CaP (P-62m), Si on P's site, site 2e at 0 0 0.3
functional: r2SCAN with HSE06 band edges
photoluminescence linewidth at 300 K for recombination of a valence-band hole with the defect in charge state -1: 0.27 eV

pseudowollastonite-type BaGeO₃ (C2/c), point defect Cl_O, crystallographic site 8f, atomic coordinates (0.22, 0.41, 0.39)
functional: r2SCAN with HSE06 band edges
photoluminescence linewidth at 300 K for recombination of a valence-band hole with the defect in charge state -1: 0.69 eV

Lu₃ScO₆ (R3̄), point defect V_O, crystallographic site 18f, atomic coordinates (0.03, 0.21, 0.4)
functional: r2SCAN with HSE06 band edges
free-to-bound emission linewidth at 300 K (electron capture in charge state +2): 0.60 eV

Sc11Nb3O24 (P1), Nb on Sc's site, site 1a at 0.18 0.36 0.88
functional: r2SCAN with HSE06 band edges
remark: further charges may be stable
photoluminescence linewidth at 300 K for recombination of a valence-band hole with the defect in charge state +1: 0.59 eV

NbS₄ (C2/c), point defect As_S, crystallographic site 8f, atomic coordinates (0.25, 0.44, 0.56)
functional: r2SCAN+rVV10 with HSE06 band edges
free-to-bound emission linewidth at 300 K (electron capture in charge state 0): 0.19 eV

AsF5 (I4/m), F vacancy, site 8h at 0.07 0.26 0
functional: r2SCAN+rVV10 with HSE06 band edges
remark: By its imaginary polar vibration the perfect crystal would distort at 0 K, and these numbers are for the undistorted form
photoluminescence linewidth at 300 K for recombination of a valence-band hole with the defect in charge state 0: 1.02 eV

Sn₇GeO₁₆ (Immm), point defect Al_Sn, 2a site at (0, 0, 0)
functional: r2SCAN with HSE06 band edges
remark: further charges may be stable
free-to-bound emission linewidth at 300 K (electron capture in charge state 0): 0.63 eV

LaV₂O₆(IO₃) (Pbcm), point defect Zr_La
functional: r2SCAN with HSE06 band edges
photoluminescence linewidth at 300 K for recombination of a valence-band hole with the defect in charge state 0: 0.53 eV

K₂TiO₃ (Cmcm), point defect V_K
functional: r2SCAN with HSE06 band edges
remark: further charges may be stable
free-to-bound emission linewidth at 300 K (electron capture in charge state 0): 0.66 eV

BiCuW₂O₈ (P1̄), point defect V_Bi
functional: r2SCAN with HSE06 band edges
remark: further charges may be stable
free-to-bound emission linewidth at 300 K (electron capture in charge state -2): 0.43 eV

Hf₃TiO₈ (I4̄2m), point defect Ni_Hf, Wyckoff 4d, x = 0, y = 0.5, z = 0.25
functional: r2SCAN with HSE06 band edges
free-to-bound emission linewidth at 300 K (electron capture in charge state -1): 0.66 eV

zinc-blende GaAs (F-43m), interstitial Fe
functional: DD-RSH-CAM
remark: further charges may be stable
photoluminescence linewidth at 300 K for recombination of a valence-band hole with the defect in charge state +1: 0.25 eV

Ba₂SrWO₆ (R3̄), vanadium substituting for W
functional: r2SCAN with HSE06 band edges
free-to-bound emission linewidth at 300 K (electron capture in charge state 0): 0.78 eV

zincblende GaP, point defect P_Ga
functional: r2SCAN with HSE06 band edges
photoluminescence linewidth at 300 K for recombination of a valence-band hole with the defect in charge state 0: 0.29 eV

MgCd₂Te₃ (Cc), point defect V_Cd, 4a site at (0.0, 0.25, 0.5)
functional: r2SCAN+rVV10 with HSE06 band edges
remark: further charges may be stable
free-to-bound emission linewidth at 300 K (electron capture in charge state -1): 0.29 eV

alpha-Si3N4 (P31c), In on Si's site, site 6c at 0.08 0.51 0
functional: r2SCAN with HSE06 band edges
remark: further charges may be stable
free-to-bound emission linewidth at 300 K (electron capture in charge state 0): 0.63 eV

wurtzite-derived Mg₂PN₃, point defect C_N, 4a site at (0, 0.39, 0.12)
functional: r2SCAN with HSE06 band edges
free-to-bound emission linewidth at 300 K (electron capture in charge state 0): 0.60 eV

Al2MoO6 (P42/mnm), Nb on Mo's site
functional: r2SCAN with HSE06 band edges
remark: further charges may be stable
free-to-bound emission linewidth at 300 K (electron capture in charge state 0): 0.60 eV

BiGaTeO₆ (P312), point defect F_O
functional: r2SCAN with HSE06 band edges
photoluminescence linewidth at 300 K for recombination of a valence-band hole with the defect in charge state -1: 0.66 eV

orthorhombic Sr2Si (Pnma), Si vacancy
functional: r2SCAN with HSE06 band edges
remark: further charges may be stable
photoluminescence linewidth at 300 K for recombination of a valence-band hole with the defect in charge state +1: 0.21 eV

SrLaMgTaO₆ (Pc), point defect Ti_Ta
functional: r2SCAN with HSE06 band edges
free-to-bound emission linewidth at 300 K (electron capture in charge state 0): 0.65 eV

Mg₄Sb₂O₉ (P3̄c1), point defect Oᵢ
functional: r2SCAN with HSE06 band edges
photoluminescence linewidth at 300 K for recombination of a valence-band hole with the defect in charge state -2: 0.70 eV

Ba₂TiS₄ (Pnma), point defect Cl_S, on the 4c site with fractional coordinates (0.02, 0.25, 0.91)
functional: r2SCAN+rVV10 with HSE06 band edges
remark: further charges may be stable
photoluminescence linewidth at 300 K for recombination of a valence-band hole with the defect in charge state 0: 0.41 eV

Be2Si2AsP3 (C2), V on Be's site
functional: r2SCAN with HSE06 band edges
remark: further charges may be stable
photoluminescence linewidth at 300 K for recombination of a valence-band hole with the defect in charge state 0: 0.24 eV

Mg2SnGeP4 (I-4), P vacancy
functional: r2SCAN with HSE06 band edges
photoluminescence linewidth at 300 K for recombination of a valence-band hole with the defect in charge state -1: 0.29 eV

kesterite Ag₂ZnGeS₄ (I4̄), point defect V_S
functional: r2SCAN with HSE06 band edges
free-to-bound emission linewidth at 300 K (electron capture in charge state +1): 0.41 eV

ZnMo2O7 (P21), F on O's site, site 2a at 0.25 0.79 0.41
functional: r2SCAN with HSE06 band edges
photoluminescence linewidth at 300 K for recombination of a valence-band hole with the defect in charge state 0: 0.64 eV

Li₂PdO₂ (Immm), point defect Zn_Li
functional: r2SCAN with HSE06 band edges
remark: further charges may be stable
photoluminescence linewidth at 300 K for recombination of a valence-band hole with the defect in charge state 0: 0.59 eV

La₂ScAlO₆ (P2₁/c), point defect Mg_La
functional: r2SCAN with HSE06 band edges
free-to-bound emission linewidth at 300 K (electron capture in charge state 0): 0.70 eV